Compound & Space group & Functional & Result \\
\hline
Y2Te3 & C2/m & r²SCAN+rVV10 & volume of the conventional unit cell 686.4 Å³; number of atoms in the cell 20 \\
YSc$_2$In$_2$N$_5$ & R$\bar{3}$m, No. 166 & PET-OMat-S (machine-learned potential) & volume of the conventional unit cell (hexagonal axes) 382.3 Å³; number of atoms in the cell 30 \\
Rb$_2$Sn$_2$O$_5$ & P4/mmm, No. 123 & GGA-PBE & volume of the conventional unit cell 157.6 Å³; number of atoms in the cell 9 \\
ordered Si$_{0.125}$Ge$_{0.875}$ & Pmm2, No. 25 & LDA & volume of the conventional unit cell 343.7 Å³; number of atoms in the cell 16; volume per atom 21.48 Å³ \\
CoAl3O6 & Ia-3 & r²SCAN & volume of the conventional unit cell (Z = 8) 700.8 Å³ \\
PaTe$_2$ & P$\bar{3}$m1, No. 164 & r²SCAN+D4 & volume of the conventional unit cell (Z = 1) 114.5 Å³ \\
Gd$_4$Ag$_{15}$In$_5$ & P3m1, No. 156 & r²SCAN & volume of the conventional unit cell (Z = 1) 493.0 Å³ \\
zinc-blende SiGe & F-43m & r²SCAN & volume of the conventional unit cell 170.4 Å³; number of formula units Z 4 \\
RbLu$_7$Ga$_6$Si$_2$O$_{24}$ & C2, No. 5 & r²SCANh & volume of the conventional unit cell (Z = 2) 1081 Å³ \\
InBAs$_2$ & P3m1, No. 156 & GGA-PBEsol & volume of the conventional unit cell (4 atoms) 80.68 Å³; volume per atom 20.17 Å³ \\
Mg$_4$Cr$_4$P$_4$Br$_3$Cl & Imm2, No. 44 & GGA-PBEsol & volume of the conventional unit cell 761.3 Å³; number of atoms in the cell 32; volume per atom 23.79 Å³ \\
AuAg$_4$In & Cmmm, No. 65 & r²SCAN & volume of the conventional unit cell 216.2 Å³; number of formula units Z 2 \\